First-principles data

Formula	Space group	Theory	ρ_calc [g/cm³]	Decomposition energy (negative if stable) [meV atom⁻¹]	Cohesive energy (E_coh) [eV/atom]
rubidium calcium chloride (RbCaCl3)	R-3, rhombohedral	r2SCAN+rVV10	2.39	44	4.00